Calculated properties

MgCdSi2As4 in I-4, 300 K; r2SCAN; lattice thermal conductivity within one 100 nm grain (a) 4.2 W/(m K); lattice thermal conductivity within one 100 nm grain (b) 4.2 W/(m K); lattice thermal conductivity within one 100 nm grain (c) 3.3 W/(m K)
VCuSb in I4/mmm; r2SCAN; resistivity times mean free path along worst axis 34.2 ×10⁻¹⁶ Ω m²